Formula; Symmetry; Functional; Remark; Result
monoclinic ZnCo2HfO6; C2/m; r2SCAN+U; -; unit-cell volume (20 atoms) 243.4 Å³
ScInN2; P2/m; PET-OMat-S (machine-learned potential); -; "unit-cell volume 147.5 Å³; number of formula units Z 3"
orthorhombic LaCoSi3; Fmm2; HSE06 hybrid DFT; -; unit-cell volume (20 atoms) 329.8 Å³
rhombohedral LuAl3O6; R3; r2SCAN meta-GGA; -; "unit-cell volume (hexagonal axes) 285.4 Å³; number of atoms in the cell 30"
hexagonal ZnWN2; P6_3mc; r2SCAN meta-GGA; -; "unit-cell volume 84.40 Å³; number of atoms in the cell 8"
BaPO3; Fm-3m; DFT (PBEsol); -; unit-cell volume (Z = 8) 469.4 Å³
KCl3; P4/mmm; r2SCAN meta-GGA; -; "unit-cell volume 128.3 Å³; number of atoms in the cell 4"
pyrochlore Y2V2O7; -; r2SCAN+U; -; unit-cell volume (88 atoms) 1001 Å³
triclinic Ga3AlP2SbAs; P1; r2SCAN meta-GGA; -; "unit-cell volume (16 atoms) 366.1 Å³; volume per atom 22.88 Å³"
orthorhombic FeNi3; Cmmm; r2SCAN meta-GGA; -; "unit-cell volume 260.9 Å³; number of formula units Z 6; volume per atom 10.87 Å³"
orthorhombic YSc4N5; Immm; r2SCAN meta-GGA; -; "unit-cell volume (Z = 2) 242.6 Å³; volume per atom 12.13 Å³"
orthorhombic Zr5Pb2Te; Cmcm; r2SCAN+rVV10; -; unit-cell volume (32 atoms) 734.1 Å³
monoclinic Pd8AgAu; P2/m; DFT (PBEsol); -; "unit-cell volume 149.8 Å³; number of formula units Z 1"
InAl2NAs2; Immm; r2SCAN meta-GGA; doubtful: it relaxed to a cell whose proportions differ from the given one's by over 8%; unit-cell volume (Z = 2) 191.6 Å³
monoclinic Ni2PI; Cm; DFT (PBE); -; "unit-cell volume 146.3 Å³; number of formula units Z 2"
cubic Ag7AsSe2S4; P2_13; r2SCAN meta-GGA; -; "unit-cell volume (Z = 4) 1207 Å³; volume per atom 21.55 Å³"